First-principles data

[r2SCAN] NiPd3Pt12 (space group P4/mmm): cohesive energy = 5.37 eV/atom, density = 18.87 g/cm³, formation energy with spin-orbit coupling = -0.045 eV/atom